Calculated properties

When AlAg6 (C2/m, No. 12) is calculated with r²SCAN, the reflectance (450 nm) is 61 %, the reflectance (550 nm) is 87 %, the reflectance (633 nm) is 91 % and the reflectance (650 nm) is 92 %.

When RuNiSrP2 (I-4m2, No. 119) is calculated with r²SCAN, the reflectance (450 nm) is 37 %, the reflectance (550 nm) is 41 %, the reflectance (633 nm) is 46 % and the reflectance (650 nm) is 47 %.